Simulation summary

Calculations on amorphous In53Zn28Ga19 oxide with r2SCAN with HSE06's shift (remark: a learned potential made the glass) yield a refractive index at 633 nm of 2.079.